Cs₂PdI₂Cl₄ (I4/mmm); r2SCAN + SOC (remark: The undoped crystal's own electrons and holes change the coefficient by 10 μV/K or more up to 10¹⁸ per cm³ at 600 K and up to 10¹⁹ at 900 K, and the second set's often at heavier doping and lower temperature too. Those values, of which some even have their sign reversed, hang on the gap, and on giving electrons and holes the same relaxation time. r2SCAN usually makes a gap too narrow. HSE06 gives these bands a gap of 1.30 eV); undoped Seebeck coefficient at 600 K -567 μV K⁻¹; undoped Seebeck coefficient at 900 K -424 μV K⁻¹
SrCuScTe₂S (Cmcm); r2SCAN + SOC (remark: The undoped crystal's own electrons and holes change the coefficient by 10 μV/K or more up to 10¹⁸ per cm³ at 600 K and up to 10¹⁹ at 900 K, and the second set's often at heavier doping and lower temperature too. Those values hang on the gap, and on giving electrons and holes the same relaxation time. r2SCAN usually makes a gap too narrow. HSE06 gives these bands a gap of 0.90 eV); thermopower S (undoped, a direction, 300 K) 180 μV K⁻¹; thermopower S (undoped, a direction, 600 K) 54 μV K⁻¹; thermopower S (undoped, b direction, 300 K) 79 μV K⁻¹; thermopower S (undoped, b direction, 600 K) 84 μV K⁻¹; thermopower S (undoped, b direction, 900 K) 109 μV K⁻¹
KNaMoO₂F₄ (P4/nmm); r2SCAN + SOC (remark: The holes are so heavy that they may hop rather than move in bands, which the calculation assumes); undoped Seebeck coefficient at 900 K 309 μV K⁻¹
Er3AlC (Pm-3m); r2SCAN + SOC (remark: The undoped crystal's own electrons and holes change the coefficient by 10 μV/K or more up to 10²⁰ per cm³ at 300 K, up to 10²¹ at 600 K and up to 10²¹ at 900 K, and the second set's often at heavier doping and lower temperature too. Those values, of which some even have their sign reversed, hang on the overlap, and on giving electrons and holes the same relaxation time. r2SCAN can close a real gap. In the DFT code and without spin-orbit coupling, HSE06 gives these bands no gap); undoped Seebeck coefficient at 300 K -34 μV K⁻¹; undoped Seebeck coefficient at 600 K -33 μV K⁻¹; undoped Seebeck coefficient at 900 K -29 μV K⁻¹
Ca₅Ga₂Sb₆ (Pbam); r2SCAN + SOC (remark: The undoped crystal's own electrons and holes change the coefficient by 10 μV/K or more up to 10¹⁹ per cm³ at 300 K, up to 10²⁰ at 600 K and up to 10²⁰ at 900 K, and the second set's often at heavier doping and lower temperature too. Those values, of which some even have their sign reversed, hang on the gap, and on giving electrons and holes the same relaxation time. r2SCAN usually makes a gap too narrow. HSE06 gives these bands a gap of 0.30 eV); thermopower S (undoped, a direction, 300 K) 46 μV K⁻¹; thermopower S (undoped, a direction, 600 K) 45 μV K⁻¹; thermopower S (undoped, a direction, 900 K) 41 μV K⁻¹; thermopower S (undoped, b direction, 300 K) -203 μV K⁻¹; thermopower S (undoped, b direction, 600 K) -155 μV K⁻¹; thermopower S (undoped, b direction, 900 K) -132 μV K⁻¹
Rb₂Pd₃S₄ (Fmmm); r2SCAN + SOC (remark: The undoped crystal's own electrons and holes change the coefficient by 10 μV/K or more up to 10¹⁸ per cm³ at 900 K, and the second set's often at heavier doping and lower temperature too. Those values hang on the gap, and on giving electrons and holes the same relaxation time. r2SCAN usually makes a gap too narrow. HSE06 gives these bands a gap of 2.20 eV); undoped Seebeck coefficient at 900 K -623 μV K⁻¹
BiInS2 (C2/m); HSE06 + SOC; undoped Seebeck coefficient at 300 K 15 μV K⁻¹; undoped Seebeck coefficient at 600 K 26 μV K⁻¹; undoped Seebeck coefficient at 900 K 23 μV K⁻¹
AlSiS (R-3m); r2SCAN + SOC (remark: The undoped crystal's own electrons and holes change the coefficient by 10 μV/K or more up to 10¹⁸ per cm³ at 900 K, and the second set's often at heavier doping and lower temperature too. Those values hang on the gap, and on giving electrons and holes the same relaxation time. r2SCAN usually makes a gap too narrow. HSE06 gives these bands a gap of 1.47 eV); thermopower S (undoped, a direction, 600 K) 280 μV K⁻¹; thermopower S (undoped, a direction, 900 K) 195 μV K⁻¹; intrinsic Scc(600 K) -1153 μV K⁻¹; intrinsic Scc(900 K) -825 μV K⁻¹
TmCuSn (P6₃/mmc); HSE; thermopower S (undoped, a direction, 300 K) -4 μV K⁻¹; thermopower S (undoped, a direction, 600 K) -8 μV K⁻¹; thermopower S (undoped, a direction, 900 K) -12 μV K⁻¹; intrinsic Scc(300 K) 8 μV K⁻¹; intrinsic Scc(600 K) 13 μV K⁻¹; intrinsic Scc(900 K) 17 μV K⁻¹
HgSnS (P3m1); r2SCAN + SOC (remark: The undoped crystal's own electrons and holes change the coefficient by 10 μV/K or more up to 10¹⁹ per cm³ at 600 K and up to 10¹⁹ at 900 K, and the second set's often at heavier doping and lower temperature too. Those values, of which some even have their sign reversed, hang on the gap, and on giving electrons and holes the same relaxation time. r2SCAN usually makes a gap too narrow. HSE06 gives these bands a gap of 0.62 eV); undoped Seebeck coefficient at 300 K -117 μV K⁻¹; undoped Seebeck coefficient at 600 K -85 μV K⁻¹; undoped Seebeck coefficient at 900 K -74 μV K⁻¹
Sr₂MgSb₂ (Cmc2₁); r2SCAN + SOC (remark: The undoped crystal's own electrons and holes change the coefficient by 10 μV/K or more up to 10¹⁸ per cm³ at 900 K, and the second set's often at heavier doping and lower temperature too. Those values hang on the gap, and on giving electrons and holes the same relaxation time. r2SCAN usually makes a gap too narrow. HSE06 gives these bands a gap of 1.17 eV); thermopower S (undoped, a direction, 600 K) -591 μV K⁻¹; thermopower S (undoped, a direction, 900 K) -426 μV K⁻¹; thermopower S (undoped, b direction, 900 K) 34 μV K⁻¹; intrinsic Scc(600 K) 128 μV K⁻¹; intrinsic Scc(900 K) 69 μV K⁻¹
half-Heusler ScNiBi; HSE06 + SOC; undoped Seebeck coefficient at 300 K 33 μV K⁻¹; undoped Seebeck coefficient at 600 K -3 μV K⁻¹; undoped Seebeck coefficient at 900 K -14 μV K⁻¹